First-principles data

## orthorhombic RhZn2 [Cmcm]
r²SCAN results
real permittivity ε′ at 633 nm: -3.6
imaginary part of the dielectric function at 633 nm: 19

## monoclinic Ba2CuSb2 [C2/m]
r²SCAN+rVV10 results
real permittivity ε′ at 633 nm: 11
imaginary part of the dielectric function at 633 nm: 14

## cubic NRhV3 [Pm-3m]
r²SCAN results
real permittivity ε′ at 633 nm: -2.7
imaginary part of the dielectric function at 633 nm: 29

## orthorhombic Ga2NiPt2ZnZr3 [Amm2]
r²SCAN results
real permittivity ε′ at 633 nm: 4.5
imaginary part of the dielectric function at 633 nm: 28

## tetragonal RhSi3Tb [I4mm]
r²SCAN results
real permittivity ε′ at 633 nm: -0.37
imaginary part of the dielectric function at 633 nm: 24

## YRhPt2Si2 [P-3m1]
r²SCAN results
real permittivity ε′ at 633 nm: -6.2
imaginary part of the dielectric function at 633 nm: 17

## hexagonal BaCu3Pt2 [P6/mmm]
r²SCAN results
real permittivity ε′ at 633 nm: -1.1
imaginary part of the dielectric function at 633 nm: 16

## monoclinic Fe3Se4 [C2/m]
r²SCAN results
real permittivity ε′ at 633 nm: 3.0
imaginary part of the dielectric function at 633 nm: 13

## tetragonal ZnZr8 [I4/mmm]
r²SCAN results
real permittivity ε′ at 633 nm: -7.5
imaginary part of the dielectric function at 633 nm: 19

## orthorhombic B7HoMo3 [Pnma]
r²SCAN results
real permittivity ε′ at 633 nm: 5.7
imaginary part of the dielectric function at 633 nm: 22

## orthorhombic BaBi2Rh2 [Fddd]
r²SCAN+rVV10 results
real permittivity ε′ at 633 nm: -0.09
imaginary part of the dielectric function at 633 nm: 14

## hexagonal C2SSbTi4 [P-6m2]
r²SCAN results
real permittivity ε′ at 633 nm: -3.2
imaginary part of the dielectric function at 633 nm: 19

## MgZr5Sb3 [P63/mcm]
r²SCAN results
real permittivity ε′ at 633 nm: -2.2
imaginary part of the dielectric function at 633 nm: 20

## FeCo2NiN [P4/mmm]
r²SCAN results
real permittivity ε′ at 633 nm: 1.1
imaginary part of the dielectric function at 633 nm: 19

## tetragonal GaScSn2 [P4/mmm]
r²SCAN results
real permittivity ε′ at 633 nm: -18
imaginary part of the dielectric function at 633 nm: 26

## hexagonal DyPPt [P-6m2]
r²SCAN results
real permittivity ε′ at 633 nm: 1.9
imaginary part of the dielectric function at 633 nm: 14

## rhombohedral AuPt2Sc4 [R-3m]
r²SCAN results
real permittivity ε′ at 633 nm: -5.6
imaginary part of the dielectric function at 633 nm: 10

## LaCo2PN [Cmcm]
r²SCAN results
real permittivity ε′ at 633 nm: 0.61
imaginary part of the dielectric function at 633 nm: 13

## rhombohedral B2CaPdPt6Sr2 [R-3m]
r²SCAN results
real permittivity ε′ at 633 nm: -7.4
imaginary part of the dielectric function at 633 nm: 16

## orthorhombic B2RuTb [Pnma]
r²SCAN results
real permittivity ε′ at 633 nm: 7.8
imaginary part of the dielectric function at 633 nm: 24

## tetragonal NbOScZr2 [P4/mmm]
r²SCAN results
real permittivity ε′ at 633 nm: -5.6
imaginary part of the dielectric function at 633 nm: 23

## tetragonal CuPt6Sb [P4/mmm]
r²SCAN results
real permittivity ε′ at 633 nm: -8.5
imaginary part of the dielectric function at 633 nm: 38

## tetragonal PbPd6Th [P4/mmm]
r²SCAN results
real permittivity ε′ at 633 nm: 7.2
imaginary part of the dielectric function at 633 nm: 24

## tetragonal Cu2Zr [I4/mmm]
r²SCAN results
real permittivity ε′ at 633 nm: -1.9
imaginary part of the dielectric function at 633 nm: 28

## hexagonal BiInO2 [P6_3/mmc]
r²SCAN results
real permittivity ε′ at 633 nm: -1.8
imaginary part of the dielectric function at 633 nm: 1.9

## cubic AgAuCaSn [F-43m]
r²SCAN results
real permittivity ε′ at 633 nm: -24
imaginary part of the dielectric function at 633 nm: 18

## hexagonal In2Pd3 [P6_3/mmc]
r²SCAN results
real permittivity ε′ at 633 nm: -12
imaginary part of the dielectric function at 633 nm: 20

## orthorhombic DyPdSn [Pnma]
r²SCAN results
real permittivity ε′ at 633 nm: 0.33
imaginary part of the dielectric function at 633 nm: 14

## cubic InIrMgPt [F-43m]
r²SCAN results
real permittivity ε′ at 633 nm: -5.0
imaginary part of the dielectric function at 633 nm: 16

## rhombohedral Ca3CuPd8 [R3m]
r²SCAN results
real permittivity ε′ at 633 nm: -7.2
imaginary part of the dielectric function at 633 nm: 15

## FeRhAl2 [P4/mmm]
r²SCAN results
real permittivity ε′ at 633 nm: -2.5
imaginary part of the dielectric function at 633 nm: 17

## tetragonal In7Ir2La [I4/mmm]
r²SCAN results
real permittivity ε′ at 633 nm: -8.1
imaginary part of the dielectric function at 633 nm: 17